Simulation summary

Formula  Symmetry  System  Theory  Result
B4N2PSb  #8  -3% biaxial (100) strain at constant perpendicular cell length  HSE  computed VBM–CBM gap 0.0 eV
Ra2ScO3F  I4mm  -  r²SCAN  ΔE_hull 0.0 meV/atom; E_coh 5.77 eV atom⁻¹; crystal density 7.57 g/cm³; energy of formation including the spin-orbit interaction -3.431 eV atom⁻¹
Ca6Pb2NCl  #225  -  r²SCAN+rVV10  electron density-of-states effective mass 0.33 m_e; N_c at 300 K 4.8e+18 cm^-3; energy separation to the next conduction band 0.00 eV; hole effective mass 0.085 m_e; density-of-states mass m_d* for holes 0.27 m_e; effective valence band density of states (300 K) 3.5e+18 cm^-3
TiMn6Al6  #44  -  r²SCAN  formation energy from the elements -0.2 eV atom⁻¹